HSE06 run on orthorhombic AlMg2AgSe4 [Pmn21, No. 31] finished: calculated least direct gap = 3.01 eV, calculated band gap with spin-orbit coupling = 2.93 eV
HSE06 run on tetragonal MoTl2OF5 [I4mm, No. 107] finished: calculated least direct gap = 3.24 eV
HSE06 run on monoclinic PbTlCsS2 [C2/m, No. 12] finished: calculated least direct gap = 2.24 eV, calculated band gap with spin-orbit coupling = 1.52 eV, calculated least direct gap with spin-orbit coupling = 2.02 eV
HSE06 run on monoclinic BaBiO5As [C2/m, No. 12] finished: calculated least direct gap = 4.55 eV, calculated band gap with spin-orbit coupling = 4.03 eV, calculated least direct gap with spin-orbit coupling = 4.28 eV